First-principles data

Within r²SCAN, NH4LuP2O7 in P2_1/c is found to have an E_hull of 0.0 meV atom⁻¹, a cohesive energy E_c of 5.10 eV/atom and a D_calc of 3.51 g cm⁻³.